Calculated properties

r²SCAN predicts that TiS (titanium(II) sulfide) [P6<sub>3</sub>/mmc] (at 300 K) (remark: metallic, and in good metals electrons carry most of the heat; the lattice part leaves out scattering by electrons, so may be too high) has an electronic thermal conductivity by Wiedemann Franz at 300 K of 14 W/(m K), a lattice thermal conductivity within one 100 nm grain (a) of 12 W/(m K), a lattice thermal conductivity within one 100 nm grain (b) of 12 W/(m K) and a lattice thermal conductivity within one 100 nm grain (c) of 21 W/(m K).
r²SCAN+rVV10 predicts that RbKCd2P2 [P-3m1] (at 300 K) has a lattice thermal conductivity of 2.1 W/(m K), an isotopically pure lattice thermal conductivity of 2.1 W/(m K), a lattice thermal conductivity in 100 nm grains of 1.7 W/(m K), a lattice thermal diffusivity of 1.5 mm²/s, an isochoric heat capacity of 1.40 MJ/(m³ K) and a heat capacity weighted anharmonic linewidth percent of frequency of 1.9.
r²SCAN predicts that Sr<sub>2</sub>Cu<sub>2</sub>Au [C2/m] has a resistivity times mean free path along worst axis of 27.0 ×10⁻¹⁶ Ω m².
PBEsol+DMFT gives CuSnF<sub>6</sub> [P-31c] a largest lasting moment of a d shell in the paramagnet of 0.960 μB and a largest instantaneous moment of a d shell of 0.982 μB.